Calculated properties

r2SCAN+U predicts that Sr2NbVO6 (I4/m, #87) has a B/G ratio of 1.85, a longitudinal elastic wave velocity (v_l) of 7.27 km/s, a shear wave velocity of 4.08 km/s, a mean sound speed of 4.54 km/s, a Debye temperature T_D of 583 K and a minimal lattice thermal conductivity (k_min) of 1.6 W m⁻¹ K⁻¹.
r2SCAN+rVV10 gives Sc2PuI6 (C2/m, #12) a modulus of the Sc atomic spin moment with SO coupling of 0.55 μB and a modulus of the Pu atomic spin moment with SO coupling of 5.22 μB.